1. nickel sulfate (NiSO4) [Cmcm, orthorhombic]: HSE06 mean free path above which phonons carry half of the heat at room temperature (Boltzmann transport, HSE06) 20.3 nm, HSE06-BTE ratio of four-phonon to total scattering for heat-conducting modes at room temperature 9.0 %